First-principles data

formula	symmetry	method	energy of mixing from GaAs and GaN in the F-43m structure [meV/atom]
As1 Ga2 N1	#115	LDA	310.5